Simulation summary

According to r²SCAN+rVV10, Cs3ErTe3 (space group C2/m, #12) (remark: 4f moments left out) has a magnetic moment of 0.0 μB/atom. At the r²SCAN+rVV10 level, CrSnTe3 (space group P21/m, #11) shows a Js of 0.24 T and a spin polarization P at the Fermi energy of 16 %. According to r²SCAN+rVV10, Ag3SbSe4(100) surface (space group Pmn21, #31) has a specific surface energy of 0.4 J m-2. At the r²SCAN with HSE06 band edges level, Eu on Ag's site in α-AgSbS2 (space group C2/c) (site 4e at 0 0.49 0.25) (remark: further charges may be stable) shows a charge-state transition level (+1/0) referenced to the VBM of 1.71 eV and a donor ionization energy (+1/0) of 0.41 eV. At the DFT-r2SCAN level, Ca4HfNb3N8 (space group R-3m, #166) shows a density of states at the Fermi level of 0.30 per eV per atom. According to r²SCAN+rVV10, In2CrTe4 (space group P-3m1, #164) has a calculated density of 5.71 g cm⁻³. At the HSEsol level, TiAg2Au (space group I4/mmm, #139) shows an electronic DOS in a window of about ±0.2 eV centered on the Fermi energy of 0.329 states/eV per atom, an electron spin polarization in an energy window around EF of 15.08 % and a max. atomic spin moment ms of 0.792 μB. According to r²SCAN+SOC, LaIrGaN (space group P4/nmm) (on the lattice of LaPtGaN) has an electronic DOS in a window of about ±0.2 eV centered on the Fermi energy of 0.349 states/eV per atom.